Calculated properties

When Sn₄InCa in Immm (on the lattice of SrInSn4) is calculated with DFT (r2SCAN), the R(589 nm) is 71.85 %, the RI at 589 nm is 2.387, the optical constant k at λ = 589 nm is 4.738, the RI at 193 nm is 0.457 and the optical constant k at λ = 193 nm is 2.028.

We ran DFT-PBEsol on ZrTiTe2 in P-6m2 (2 + 2 superlattice) and found that its R(589 nm) is 46.04 %, its RI at 589 nm is 3.491, its optical constant k at λ = 589 nm is 2.389, its RI at 193 nm is 1.826 and its optical constant k at λ = 193 nm is 2.317.

We ran DFT (r2SCAN) on WMn₃O₆ in R-3 (remark: not the ground state; doubtful: two programs disagree under PBEsol) and found that its R(589 nm) is 23.58 %, its optical constant k at λ = 589 nm is 1.074 and its optical constant k at λ = 193 nm is 0.920.

When Ru₂LaAsSi in I4mm is calculated with r2SCAN+rVV10, the R(589 nm) is 44.90 %, the RI at 589 nm is 3.662, the optical constant k at λ = 589 nm is 2.202, the RI at 193 nm is 2.069 and the optical constant k at λ = 193 nm is 2.004.

We ran DFT (r2SCAN) on CrC in P6₃/mmc and found that its R(589 nm) is 53.60 %, its RI at 589 nm is 3.337, its RI at 193 nm is 2.322 and its optical constant k at λ = 193 nm is 2.676.